DFT results

SCAN run on CsGaOSe (No. 25) finished: cell volume (4 atoms) = 101.6 Å³
DFT (r2SCAN) run on MgPdGa4 intermetallic (No. 63) finished: cell volume (24 atoms) = 418.8 Å³
DFT (r2SCAN) run on tungsten nitride W4N3 (No. 65) finished: cell volume = 155.7 Å³, number of atoms in the cell = 14, volume per atom = 11.12 Å³
GFN1-xTB (tight binding) run on Al7P2As3Sb2 (No. 160) finished: cell volume (hexagonal axes, Z = 3) = 943.3 Å³
DFT-PBE run on barium holmium gold oxide Ba2HoAuO6 (No. 225) finished: cell volume (40 atoms) = 600.0 Å³
DFT (r2SCAN) run on ScMgZn11 intermetallic (No. 12) finished: cell volume = 395.7 Å³, number of atoms in the cell = 26
PET-OMAD-S (machine-learned potential) run on rocksalt rubidium chloride finished: cell volume = 280.1 Å³, number of formula units Z = 4
vdW-DF-cx run on Sc2GeSiO7 (No. 8) finished: cell volume (22 atoms) = 263.9 Å³
DFT (r2SCAN) run on NaTiSbO5 (No. 15) finished: cell volume (32 atoms) = 418.9 Å³
PET-MAD-S 1.6 (machine-learned potential) run on silver bismuth fluoride AgBi2F8 (No. 12) finished: cell volume (Z = 2) = 297.8 Å³
hybrid DFT (HSE06) run on half-Heusler LiCdP (F-43m) finished: cell volume (Z = 4) = 225.7 Å³
MACE-MPA-0+D3(BJ) (machine-learned potential) run on InGaAl6As8 (P1) finished: cell volume = 374.4 Å³, number of atoms in the cell = 16
DFT-PBEsol run on Ta4V3B4C4 (Immm) finished: cell volume (30 atoms) = 294.0 Å³
DFT-PBEsol run on calcium molybdate (No. 14) finished: cell volume (24 atoms) = 791.8 Å³
DFT (r2SCAN) run on SmFe2Si2 (I4/mmm) finished: cell volume (Z = 2) = 161.1 Å³
PBE+U run on Eu3La3Al22 (Cm) finished: cell volume (56 atoms) = 1187 Å³, volume per atom = 21.19 Å³